Computed values

| compound | space group | theory | result |
|---|---|---|---|
| Au2TaF3 | C2/c, No. 15 | r2SCAN | unit cell volume 1952 Å³; number of atoms in the cell 120 |
| Sc2BiS | C2/m | PET-MAD-S 1.6 (machine-learned potential) | cell volume V (8 atoms) 173.6 Å³ |